VASP (PBE+U) gives the Hg–As pair in Al8Ga28N36 a level above the valence edge of 1.457 eV, a DLTS peak temperature of 1340 K, a luminescence energy of 2.05 eV and a radiative electron capture coefficient of 0.280 10⁻¹³ cm³/s.
VASP (PBE+U) predicts that Sr in 10 nm of Ga28In8N36 has a level above the valence edge of 0.8368 eV, a barrier to electron capture of 0.625 eV, a log10 of the SRH lifetime of -3.68 s and a log10 of the internal quantum efficiency at 10 A/cm² of 1.93 %.
VASP (PBE+U) gives the C impurity in 400-nm-thick Ga21In15N36 with a doping concentration of 1 × 10¹⁷ cm⁻³ a level above the valence edge of 0.6839 eV and an open-circuit voltage of 1.50 V.
VASP (PBE) predicts that Sr in Al30Ga6N36 has a level above the valence edge of 0.9574 eV, a log10 of the hole capture coefficient of -9.11 cm³/s, a DLTS peak temperature of 505 K and a radiative electron capture coefficient of 0.168 10⁻¹³ cm³/s.
VASP (HSE06 on PBE+U geometries) gives the Zn dopant in AlN a level above the valence edge of 0.9162 eV.
VASP (HSE06 on PBE+U geometries) predicts that Ba–S in Ga35In1N36 has a level above the valence edge of 1.278 eV, a luminescence energy of 1.38 eV and a radiative electron capture coefficient of 0.290 10⁻¹³ cm³/s.
HSE06 with charge correction, and PBE+U band edges corrected to HSE06 predicts that the Ca dopant in GaN has a level above the valence edge of 0.7642 eV.
VASP (PBE+U) gives the C dopant in Al8Ga28N36 a level above the valence edge of 1.021 eV, a barrier to hole capture of 0.231 eV, a log10 of the hole capture coefficient of -7.13 cm³/s and a DLTS peak temperature of 468 K.
VASP (HSE06 on PBE+U geometries) gives Li–O in 4 nm of Ga28In8N36 a level above the valence edge of 0.7853 eV, a log10 of the SRH lifetime of -5.94 s and a log10 of the internal quantum efficiency at 10 A/cm² of 1.89 %.